compound & symmetry & system & theory & result \\
\hline
InHfTe & P4/nmm, no. 129 & - & r2SCAN & ΔH_f -0.52 eV atom⁻¹ \\
TiO(SeO4) & C2/c, no. 15 & - & r2SCAN & stiffness coefficient c11 126 GPa; stiffness coefficient c12 51.9 GPa; stiffness coefficient c13 32.7 GPa; stiffness coefficient c22 144 GPa; stiffness coefficient c23 50.8 GPa; stiffness coefficient c33 130 GPa \\
Mn3InC & Pm-3m & - & r2SCAN & λ_dip (reflectance) 420 nm; reflectivity at the dip 41 % \\
C10H9CuN3O6PV & P-1, no. 2 & - & r2SCAN+rVV10 & band-gap shift per unit pressure -63.8 meV/GPa; theoretical volumetric deformation potential of the energy gap 1.07 eV; theoretical change in the smallest direct energy gap per unit volumetric strain 1.08 eV; bulk modulus 16.8 GPa \\
NiPSe & P213 & - & r2SCAN & main component V_zz of the EFG tensor at Ni -1.78 ×10²¹ V/m²; asymmetry parameter of the electric field gradient at Ni 0.00; magnitude of e²qQ/h at the Ni site 6.97 MHz; Ni NQR frequency ν_NQR (highest line) 3.48 MHz; main component V_zz of the EFG tensor at P 7.14 ×10²¹ V/m²; asymmetry parameter of the electric field gradient at P 0.00 \\
La2S3(100) surface & Pnma, no. 62 & S-terminated, with S and LaS beneath, from the bulk band edges & r2SCAN+rVV10 & CBM depth below vacuum 4.81 eV \\
CoNi3 & I4/mmm, no. 139 & lattice parameters set to PtNi3 values & PBEsol & K_0 127 GPa \\
Zr3Ru4In(01-12) surface & R-3m, no. 166 & terminated by half a plane of Zr, with 2 Ru beneath & r2SCAN & Zr surface-atom displacement along the outward normal, referenced to the slab center -0.26 Å \\